First-principles data

| crystal | symmetry | case | theory | remark | result |
|---|---|---|---|---|---|
| Co8Ga | I4/mmm | - | MACE-MPA-0 (machine-learned potential) | - | minimum optical phonon frequency ω_min at the Γ point (imaginary modes negative) 138.5 1/cm |
| Ca₃BN₃ | P4/mmm | boron monovacancy | r2SCAN with HSE06 band edges | - | (-2/-3) CTL above the VBM 1.16 eV; (-2/-3) CTL below the CBM 0.17 eV |
| Ir₆Zn₃Al₂Ga | Immm | +1.2% shear deformation between [001] and [010] | r2SCAN | - | minimum optical phonon frequency ω_min at the Γ point (imaginary modes negative) 85.00 1/cm |
| amorphous 64.8HfO₂–25.3SiO₂–9.9Y₂O₃ (mol%) | - | - | r2SCAN+rVV10 | a learned potential made the glass | Cahill-Pohl minimum thermal conductivity at 300 K 0.93 W/(m·K); Cahill–Pohl κ_min in the high-temperature limit 1.0 W/(m·K); longitudinal sound velocity 4.94 km s⁻¹; transverse sound velocity vt 2.62 km s⁻¹ |
| CrNbO4 | P-421m | - | r2SCAN+U | - | largest local moment 2.43 μ_B; spontaneous magnetization 0.00 T; E(lowest non-FM order) − E(FM) -2 meV per magnetic atom |
| InHfS₂ | R-3m | - | r2SCAN | - | indium 5s occupation number per atom 1.5; mean energy of the filled indium 5s states measured from the Fermi level -4.36 eV; indium 5p occupation number per atom 1.4; mean energy of the filled indium 5p states measured from the Fermi level -3.11 eV; hafnium 5d occupation number per atom 2.8; sulfur 3p occupation number per atom 4.6 |
| InGeTe3 | P-31m | at 600 K | r2SCAN+rVV10 | - | κL along a 1.1 W/(m·K); lattice thermal conductivity along the b axis 1.1 W/(m·K); LTC along the c-axis 0.40 W/(m·K) |
| La₅Ru₁₉As₁₂(10-10) slab | P-62m | - | RPBE | - | Ead of H using RPBE -0.787 eV |